compound	symmetry	theory	result
AsCa2O8Re	C2, #5	r²SCAN	unit cell volume 298.1 Å³; number of formula units Z 2; volume per atom 12.42 Å³
thallium palladium fluoride (Tl3PdF6)	I4/m, #87	r²SCAN	unit cell volume (20 atoms) 368.2 Å³
C6Si5Ti	P3m1, #156	r²SCAN	unit cell volume (12 atoms) 129.3 Å³
SnSi4Ge4C	P1	PBE0	unit cell volume (Z = 1) 198.7 Å³; volume per atom 19.87 Å³
intermetallic Ba8NiAu2	C2/m, #12	r²SCAN+rVV10	unit cell volume 1085 Å³; number of formula units Z 2; volume per atom 49.32 Å³
scandium palladium fluoride (ScPdF6)	P-1, #2	HSE06	unit cell volume 119.2 Å³; number of formula units Z 1
intermetallic MnCo3Ga2	Cmmm, #65	SevenNet-0 (machine-learned potential)	unit cell volume 141.4 Å³; number of atoms in the cell 12; volume per atom 11.78 Å³
intermetallic K2AuBi	Cmcm, #63	r²SCAN+rVV10	unit cell volume 548.2 Å³; number of atoms in the cell 16; volume per atom 34.26 Å³
orthorhombic GeN2Zn	Pna21, #33	rVV10	unit cell volume (16 atoms) 191.2 Å³; volume per atom 11.95 Å³
PtPd6Au2	C2/m	r²SCAN+SOC	unit cell volume (18 atoms) 278.4 Å³; volume per atom 15.47 Å³
calcium nickel phosphide (CaNi2P2)	I4/mmm, #139	r²SCAN	unit cell volume 140.8 Å³; number of formula units Z 2
palladium arsenide (PdAs2)	C2/c, #15	PET-MAD-S 1.6 (machine-learned potential)	unit cell volume 241.1 Å³; number of formula units Z 4; volume per atom 20.09 Å³
alpha-Ta	-	LDA	unit cell volume 34.42 Å³; number of atoms in the cell 2; volume per atom 17.21 Å³
fluorite-type CoSi2	Fm-3m	LDA	unit cell volume (12 atoms) 146.7 Å³
CaMg6Ga2	R-3m	r²SCAN	unit cell volume (hexagonal axes, 27 atoms) 658.3 Å³
RbLaTi2O6	Pmm2	r²SCAN	unit cell volume 123.1 Å³; number of formula units Z 1
intermetallic Sr3LiAu2Sn3	R32, #155	r²SCAN	unit cell volume (hexagonal axes, Z = 3) 737.9 Å³
Sr3Ir2Ge3	Cmcm	r²SCAN	unit cell volume (Z = 4) 764.5 Å³; volume per atom 23.89 Å³
MgCo3C2	P6422	PBE	unit cell volume 171.7 Å³; number of atoms in the cell 18
breithauptite (NiSb)	P63/mmc, #194	optB88-vdW	unit cell volume 71.00 Å³; number of formula units Z 2
intermetallic Y3Ga3Al	Cmcm, #63	r²SCAN	unit cell volume (Z = 4) 626.1 Å³
GeSY2	R-3m, #166	r²SCAN	unit cell volume (hexagonal axes) 283.4 Å³; number of formula units Z 3
CaF6Ge	R-3, #148	vdW-DF2	unit cell volume (hexagonal axes) 350.8 Å³; number of formula units Z 3
BaPa2O6	C2/m	r²SCAN	unit cell volume (36 atoms) 527.8 Å³
cadmium zinc selenide (CdZnSe2)	P-4m2, #115	PBE	unit cell volume 106.3 Å³; number of formula units Z 1
PdZn3	P63/mmc	r²SCAN	unit cell volume 110.9 Å³; number of formula units Z 2; volume per atom 13.87 Å³
B2 IrY	-	LAK	unit cell volume (2 atoms) 41.94 Å³; volume per atom 20.97 Å³
HNSn	P213, #198	vdW-DF3-opt2	unit cell volume 164.4 Å³; number of formula units Z 4
rubidium yttrium magnesium sulfide (RbYMg2S4)	R-3m, #166	r²SCAN+rVV10	unit cell volume (hexagonal axes, Z = 3) 598.6 Å³
CaF2	P-62m	PBEsol	unit cell volume (Z = 3) 108.0 Å³
CoAgCu2	Pmm2	PBEsol	unit cell volume 100.4 Å³; number of atoms in the cell 8; volume per atom 12.55 Å³
tantalum chromium nitride (TaCrN)	P31m, #157	r²SCAN	unit cell volume (Z = 3) 103.1 Å³; volume per atom 11.45 Å³